First-principles data

Compound & Space group & Case & measured & Functional & Remark & Result \\
\hline
beta-vanadium pentoxide & - & - & V2O5 (Pmmn): bulk modulus 50 GPa; V2O5 (orthorhombic, Pmmn): density 3.35 g/cm³ (theoretical density) & r2SCAN+rVV10 & - & shear modulus of elasticity 47.7 GPa; elastic modulus 115 GPa; Poisson's ratio 0.21; volumetric mass density 3.87 g/cm3; bulk modulus 43.9 GPa; universal anisotropic index 2.9 \\
triclinic C$_{15}$H$_{15}$NO$_{2}$ & P$\bar{1}$ & - & - & r2SCAN+rVV10 & - & energy above the ground-state hull 159 meV per atom; cohesive energy 5.04 eV per atom; volumetric mass density 1.42 g/cm3 \\
Sr2Au4ZnGe3 & P-4m2 & - & - & r²SCAN & - & average volume of strontium atoms by Bader partitioning 18.8 Å³; average volume of gold atoms by Bader partitioning 25.6 Å³; average volume of zinc atoms by Bader partitioning 15.4 Å³; average volume of germanium atoms by Bader partitioning 19.1 Å³ \\
triclinic CuRhO$_{3}$ & P$\bar{1}$ & - & - & r2SCAN+U+rVV10 & - & shear modulus of elasticity 61 GPa; elastic modulus 164 GPa \\
triclinic Rb$_{2}$NbS$_{3}$ & P$\bar{1}$ & - & - & HSE & - & calculated direct band gap 2.15 eV; calculated band gap including spin-orbit coupling 1.94 eV \\
trigonal Li$_{2}$SrCaBi$_{2}$ & P$\bar{3}$m1 & - & - & GGA-PBEsol & - & modulus of rigidity (Hill average) 27.64 GPa; Young's modulus (Voigt–Reuss–Hill average) 65.13 GPa; c$_{11}$ 78.52 GPa; c$_{12}$ 14.41 GPa; c$_{13}$ 17.91 GPa \\
hexagonal Nb$_{4}$Fe$_{3}$ & P6/mmm & - & - & r²SCAN & - & atomic volume 15.2 Å³ per atom \\
monoclinic RbLiMoO$_{4}$ (rubidium lithium molybdate) & Cc & p-type carriers & - & HSE06 with spin–orbit coupling & The holes are so heavy that they may hop rather than move in bands, which the calculation assumes & S (300 K, doping 1e+18 cm⁻³) 747 μV K⁻¹; S (300 K, doping 1e+19 cm⁻³) 549 μV K⁻¹; S (300 K, doping 1e+20 cm⁻³) 351 μV K⁻¹; S (300 K, doping 1e+21 cm⁻³) 159 μV K⁻¹ \\
trigonal ordered Cd$_{0.2}$Zn$_{0.8}$S & P3m1 & - & - & r²SCAN & signs depend on the cell's orientation & clamped-ion electro-optic coefficient r$_{33}$ -1.64 pm/V; clamped-ion electro-optic coefficient r$_{51}$ 0.66 pm/V; clamped-ion electro-optic coefficient r$_{13}$ 0.69 pm/V; clamped-ion electro-optic coefficient r$_{22}$ 0.13 pm/V \\
ErSi contact on CdS(0001) & - & - & - & r2SCAN with HSE06 band edges & this method failed a lab check: a barrier's change between two contacts on one III–V crystal; this method failed a lab check: a barrier's change between two nitrides or other such compounds on Si or Ge; 4f levels left out & n-type Schottky barrier -0.21 eV; p-type Schottky barrier 2.37 eV \\
tetragonal NbPtGa$_{2}$ & P4/mmm & - & - & r²SCAN & - & CIE L* 77; a* -1; colour coordinate b* 3; chroma C* 3 \\
TiBaOF4(0 0 1) surface & Pbcm, #57 & outermost layer a half-occupied layer of OF2, subsurface BaTiF2, from the bulk band edges & - & HSE & - & surface electron affinity χ 4.04 eV \\
ZrTaN3 & Pnma & Hf substituting for Ta, 1 in 8 & - & r²SCAN & doubtful & ΔE$_{sub}$ 0.01 eV \\
RuCuAl & F-43m & Rh substituting for Ru, 1 in 8 & - & N12 & doubtful: the moment doesn't fit the electron count, so bands are partly filled on this k-mesh & total magnetization of the cell 0.776 μB; maximum site-projected spin moment 0.088 μB \\
monoclinic La$_{4}$GeSbSe$_{2}$ & P2/m & - & - & r2SCAN+rVV10 & - & size of the Sb NMR quadrupolar coupling C$_{Q}$ 29.7 MHz; highest-frequency Sb NQR line 8.18 MHz \\
ScCuIn2 & I4/mmm & - & - & r²SCAN & - & volumetric mass density 7.24 g/cm3; energy relative to the most stable decomposition products 11 meV per atom; cohesive energy 3.56 eV per atom; DOS at E$_{F}$ 0.29 per eV per atom \\